Task: estimate the DD-RSH-CAM result for Ge on As's site in As2Se3 (C2/m) (site 4i at 0.3 0 0.86).
Answer: emission width at 300 K (hole capture at charge -1) 0.26 eV

Task: estimate the GGA-PBEsol result for a (100)-oriented surface of Y-Cu-Ga compound Y$_2$Cu$_2$Ga (#71) (film 4.1 angstroms in thickness).
Answer: work function 3.4 eV

Task: estimate the PET-OMAD-S (machine-learned potential) result for ScHfV2P2 (I4mm).
Answer: formation energy -1.1 eV/atom

Task: estimate the r2SCAN meta-GGA result for La6InBi (P4/mmm).
Answer: magnetisation 0.056 T and spin polarisation at Fermi level -3 %

Task: estimate the r2SCAN meta-GGA result for AgIrCl2F4 (C2/m).
Answer: electrons per atom (filled shells, Ag 4d) 9.8, band centre from the Fermi level (filled shells, Ag 4d) -1.99 eV, electrons per atom (filled shells, Ir 5d) 6.4, band centre from the Fermi level (filled shells, Ir 5d) -4.19 eV, electrons per atom (filled shells, Cl 3p) 5.3 and band centre from the Fermi level (filled shells, Cl 3p) -3.00 eV

Q: What does GGA-PBEsol give for a neutral W interstitial in NbWIrO9 (P3) (36-atom cell)?
A: The density of states within about 0.4 eV of the Fermi level is 0.379 states/eV per atom.

Task: estimate the r2SCAN meta-GGA result for the terbium iron carbide Tb$_2$FeC$_4$ (#72).
Answer: net moment without 4f moments 0.00 μB per formula unit

Q: What does r2SCAN+rVV10 give for C$_2$H$_9$Ag$_2$N$_2$S$_3$Sb (#7)?
A: The field gradient Vzz (Sb) is -25.5 ×10²¹ V/m², the field gradient's asymmetry (Sb) is 0.15, the quadrupole coupling size (Sb) is 334 MHz and the highest NQR line (Sb) is 99.8 MHz.

Q: What does r2SCAN meta-GGA give for the strontium tin silicide Sr$_4$Sn$_5$Si$_2$ (#10)?
A: The absorption of a small sphere in water (400 to 700 nm) is 14 μm²/μm³ and the absorption of a small sphere in water (700 to 1350 nm) is 8.5 μm²/μm³.

Q: What does r2SCAN meta-GGA give for Pd5AlSb (P4/mmm)?
A: The states at the Fermi level per eV per atom of its element (Pd 4d) is 0.17, the states at the Fermi level per eV per atom of its element (Al 3p) is 0.26, the states at the Fermi level per eV per atom of its element (Sb 5s) is 0.045 and the states at the Fermi level per eV per atom of its element (Sb 5p) is 0.43.

Task: estimate the r2SCAN+U result for Cu$_2$MnTi$_3$(PO$_4$)$_6$ (#1).
Answer: energy above hull 40 meV/atom and density 3.38 g/cm³

Task: estimate the r2SCAN+rVV10 result for the cesium lanthanum magnesium iodide CsLaMgI$_6$ (#149).
Answer: energy above hull 77 meV/atom, cohesive energy 3.26 eV/atom, density 3.95 g/cm³ and formation energy with spin-orbit coupling -1.515 eV/atom